r²SCAN predicts that ErAu (space group Cmcm, no. 63) has a mean atoms-in-molecules (AIM) charge on Er of 1.65 e and a mean atoms-in-molecules (AIM) charge on Au of -1.65 e.
r²SCAN gives Fe2Co3Al (space group Cmmm, no. 65) a V/N of 11.4 Å³ per atom.